{"compound": "Pd15Cu4Ag", "space_group": "P4/mmm", "method": "r2SCAN", "unit-cell volume (Z = 1) [Å³]": 287.8}
{"compound": "Nb6CoRh", "space_group": "Pm-3", "method": "PBEsol", "cell volume [Å³]": 129.8, "number of formula units Z": 1, "volume per atom [Å³]": 16.23}
{"compound": "TiPtSe4", "space_group": "#10", "method": "PBE+D3(BJ)", "unit-cell volume (Z = 1) [Å³]": 124.3}
{"compound": "HfAuCu4", "space_group": "#216", "method": "HSE06", "unit cell volume [Å³]": 334.3, "number of atoms in the cell": 24}
{"compound": "Mn3Fe", "space_group": "#47", "method": "r2SCAN", "conventional cell volume (Z = 1) [Å³]": 52.92, "volume per atom [Å³]": 13.23}
{"compound": "Mg3CO", "space_group": "#67", "method": "PBE", "conventional cell volume [Å³]": 283.6, "number of formula units Z": 4}
{"compound": "Pd4Ag2Au3", "space_group": "Immm", "method": "PET-MAD-S 1.6 (machine-learned potential)", "cell volume (Z = 2) [Å³]": 294.6}
{"compound": "La3CuSiS7", "space_group": "#173", "method": "rev-vdW-DF2", "volume of the unit cell [Å³]": 532.3, "number of atoms in the cell": 24}